| compound | symmetry | functional | unit cell volume [Å³] | number of atoms in the cell |
|---|---|---|---|---|
| Pd4Al | I4/m | r2SCAN meta-GGA | 146.1 | 10 |
| molybdenum monocarbide | P3m1 | PET-OMat-S (machine-learned potential) | 238.9 | 20 |